Simulation summary

PBEsol+DMFT gives BaO₆RuTi (space group P-31m, No. 162) (at 4.5 GPa) an electronic specific-heat coefficient γ of 16.110 mJ/(mol K²).
In the lab, Cu2S (chalcocite, P21/c) shows a density of 5.8 g/cm³. In the lab, Cu2S (phase not stated) shows a cohesive energy of 3.55 eV per atom (heats of formation). DFT-r2SCAN predicts that Cu2S (space group P21) has a formation energy relative to the convex hull of 34 meV/atom, an atomisation energy per atom of 3.77 eV/atom, a Fermi-level density of states of 0.014 per eV per atom, a band value of the electronic specific heat coefficient of 0.09 mJ/(mol K²) and a density ρ of 5.39 g cm⁻³.